| Crystal | Symmetry | System | Method | Remark | Result | lab value |
|---|---|---|---|---|---|---|
| Rb3LuBrCl5 | #1 | - | DFT-HSE06 | - | computed band gap 5.96 eV | - |
| HfOSe | #198 | - | DFT-r2SCAN | - | bulk over shear modulus 2.30; longitudinal sound speed 4.89 km/s; transverse sound speed 2.57 km/s; mean sound speed 2.87 km/s; Debye temperature 337 K; minimum lattice thermal conductivity 0.87 W/(m K) | - |
| a-In2O3 | - | niobium-on-indium substitution, mean over sites, Fermi level at the valence band's top, against bcc Nb and tetragonal In | DFT-r2SCAN | the same calculation in HSE06 failed its lab check; a learned potential made the glass; only 1 of 6 sites gave a value | formation energy (charge 0) -2.37 eV | - |
| Mn6SbO12 | #148 | - | r2SCAN+U | - | formation energy -1.87 eV/atom | - |
| CaZn2As2(10-12) surface | #164 | terminated by a half layer of Ca, with Zn beneath | DFT-r2SCAN | - | tensile surface stress averaged over directions 0.2 N/m | - |
| Sr0.629Ba0.371O2 | #139 | random solid solution | DFT-r2SCAN | - | formation energy -2.08 eV/atom | - |
| Ba2PdGa3 | #69 | - | DFT-r2SCAN | - | states at the Fermi level 0.57 per eV per atom | - |
| Ir2CuNiAl4 | #21 | - | DFT-PBEsol | without LO-TO splitting | highest zone-center phonon frequency 506 cm-1 | - |
| HfAu9 | #12 | - | DFT-r2SCAN | - | formation energy -0.20 eV/atom | - |
| VW3Se8 | #187 | at 300 K | r2SCAN+rVV10 | - | median speed (heat carriers along the worst direction) 1.2 km/s; median lifetime (heat carriers along the worst direction) 150 ps | - |
| UIrGe | #62 | 193Ir Mössbauer spectrum | DFT-r2SCAN | - | isomer shift against Ir metal (Ir) 0.96 mm/s | - |
| BaMgAg2Te2F2 | #99 | - | PET-MAD-S 1.6 (machine-learned potential) | - | lowest optical phonon at the zone centre (negative if imaginary) -168.8 cm⁻¹ | - |
| cubic indium nitride | - | +2% uniaxial strain along [110] | LAK | doubtful: so small a gap may close between the k-points | computed band gap 0.10 eV | unstrained InN (zincblende, F-43m): band gap 0.61 eV (direct) |
| weberite-type Nd3NbO7 | #62 | - | DFT-r2SCAN | - | electron mass (along a) 1.0 m_e; electron mass (along b) 10 m_e; electron mass (along c) 23 m_e | - |
| spinel zinc indate | #227 | fluorine-on-oxygen substitution | DFT-HSE06 | - | transition level above valence band (+1/0) 2.92 eV; transition level below conduction band (+1/0) 0.03 eV | - |
| YCu2ScTe4 | #10 | - | r2SCAN+rVV10 | - | computed least direct gap 0.73 eV; computed band gap with spin-orbit coupling 0.11 eV | - |